Computed values

| Formula | Space group | System | Functional | Result |
|---|---|---|---|---|
| Ca3ScAl8 | R3m | - | r²SCAN | colour parameter L* 81; CIELAB a* -6; b* (CIELAB color) 0.00; chroma C* 6 |
| Cu2ZnZrSe4 | I-4 | - | GGA-PBEsol | volume per atom 22.5 Å³ per atom |
| Sr2BiSnS5 | Cmc21 | - | r²SCAN+rVV10 | formation enthalpy -1.32 eV atom⁻¹ |
| Co3PtCu4 | P2/m | +1.6% biaxial strain in the (001) plane, other dimensions held | PET-OMat-S (machine-learned potential) | energy difference ΔE with respect to the unstrained lattice 6.516 meV per atom; mean biaxial stress (tension positive) 5.194 GPa |